Simulation summary

| Crystal | Symmetry | Method | Remark | Result |
|---|---|---|---|---|
| cubic hafnium diselenide (HfSe<sub>2</sub>) | No. 225 | DFT-LDA | - | unit cell volume (Z = 4) 264.6 Å³; volume per atom 22.05 Å³ |
| monoclinic Mg<sub>3</sub>NCl<sub>2</sub>I | No. 6 | HSE06 hybrid DFT | - | cell volume V (Z = 1) 166.2 Å³; volume per atom 23.74 Å³ |
| orthorhombic ordered Sn<sub>0.75</sub>Si<sub>0.25</sub>O<sub>2</sub> | No. 71 | revPBE | - | conventional cell volume 285.1 Å³; number of atoms in the cell 24; volume per atom 11.88 Å³ |
| hexagonal K<sub>3</sub>AuZn<sub>2</sub>As<sub>3</sub> | No. 189 | DFT (PBE) | - | cell volume V (9 atoms) 252.0 Å³ |
| cubic MgAgPtZn | No. 216 | MACE-MPA-0 (machine-learned potential) | - | unit cell volume 256.0 Å³; number of atoms in the cell 16 |
| MgY2Ag | P4mm | PET-OMAD-S (machine-learned potential) | doubtful: it relaxed to a cell whose proportions differ from the given one's by over 8% | unit cell volume (Z = 1) 98.37 Å³ |
| tetragonal MgInZr<sub>8</sub>Cu<sub>2</sub> | No. 139 | r2SCAN+SOC | - | unit-cell volume (Z = 2) 504.3 Å³ |
| τ-Co<sub>23</sub>B<sub>6</sub> | - | r2SCAN meta-GGA | - | cell volume 1116 Å³; number of atoms in the cell 116 |
| tetragonal ZrHg<sub>2</sub>Sb | No. 119 | PET-MAD-S 1.6 (machine-learned potential) | - | unit cell volume 177.7 Å³; number of formula units Z 2 |
| tetragonal TiIrNi<sub>2</sub>Ge<sub>2</sub> | No. 99 | r2SCAN meta-GGA | - | unit cell volume (6 atoms) 81.09 Å³; volume per atom 13.52 Å³ |
| rocksalt sodium bromide | No. 225 | r2SCAN meta-GGA | - | cell volume V (8 atoms) 207.6 Å³; volume per atom 25.95 Å³ |
| WC-type molybdenum monocarbide | - | PET-OMat-S (machine-learned potential) | - | unit cell volume 20.79 Å³; number of atoms in the cell 2 |
| monoclinic ordered Zn<sub>0.5</sub>Cd<sub>0.5</sub>S<sub>2</sub> | No. 14 | SevenNet-l3i5 (machine-learned potential) | - | unit-cell volume 238.8 Å³; number of atoms in the cell 12 |
| tetragonal MgAu<sub>6</sub>Sb | No. 123 | r2SCAN+rVV10 | - | unit cell volume (Z = 1) 145.1 Å³ |
| orthorhombic Mg<sub>3</sub>TaSe<sub>4</sub> | No. 65 | DFT (PBEsol) | - | conventional cell volume (Z = 2) 311.7 Å³ |
| orthorhombic Ti<sub>6</sub>Co<sub>5</sub>Ir | No. 71 | r2SCAN meta-GGA | - | cell volume (24 atoms) 327.7 Å³ |